Within DFT (r2SCAN), Rh4Si3Sb (Pm, No. 6) is found to have a ρ × λ (worst axis) of 84.5 ×10⁻¹⁶ Ω m².